DFT results

| Crystal | Symmetry | Case | Theory | Remark | Seebeck coefficient S at T = 300 K and doping concentration 1e+18 cm⁻³ [μV K⁻¹] | Seebeck coefficient S at T = 300 K and doping concentration 1e+19 cm⁻³ [μV K⁻¹] | Seebeck coefficient S at T = 300 K and doping concentration 1e+20 cm⁻³ [μV K⁻¹] | Seebeck coefficient S at T = 300 K and doping concentration 1e+21 cm⁻³ [μV K⁻¹] |
|---|---|---|---|---|---|---|---|---|
| WTe2 | #187 | holes in the valence band | r2SCAN + spin-orbit coupling | The undoped crystal's own electrons and holes change the coefficient by 10 μV/K or more up to 10¹⁹ per cm³ at 900 K, and the second set's often at heavier doping and lower temperature too. Those values hang on the gap, and on giving electrons and holes the same relaxation time. r2SCAN usually makes a gap too narrow. HSE06 gives these bands a gap of 0.97 eV | 465 | 274 | 110 | 28 |
| InSbS | #8 | holes in the valence band | HSE06 + spin-orbit coupling | - | 506 | 309 | 122 | 27 |
| TeO2 | #26 | holes in the valence band | HSE06 + spin-orbit coupling | - | 590 | 392 | 202 | 62 |
| beta-BaB2O4 | - | holes in the valence band | r2SCAN + spin-orbit coupling | The holes are so heavy that they may hop rather than move in bands, which the calculation assumes | 726 | 527 | 329 | 131 |